First-principles data

[r²SCAN] PtPd₆Sc [P4/mmm, tetragonal]: optical reflectivity R at 450 nm = 61 %, optical reflectivity R at 550 nm = 58 %, optical reflectivity R at 633 nm = 56 %, optical reflectivity R at 650 nm = 57 %